DFT results

Task: estimate the PET-MAD-S 1.6 (machine-learned potential) result for hexagonal Zr6NiGa2 (space group No. 189).
Answer: cell volume 180.1 Å³, number of atoms in the cell 9 and volume per atom 20.01 Å³

Q: What does DFT-PBEsol give for monoclinic ordered In0.75Ga0.25Se0.5S0.5 (space group No. 6)?
A: The unit cell volume is 188.5 Å³ and the number of atoms in the cell is 8.

Task: estimate the rev-vdW-DF2 result for WHf2S4Se2 (space group P3m1).
Answer: cell volume 197.7 Å³ and number of atoms in the cell 9

Task: estimate the DFT (r2SCAN) result for monoclinic ZnIn2SeS3 (space group No. 11).
Answer: unit cell volume 339.4 Å³ and number of atoms in the cell 14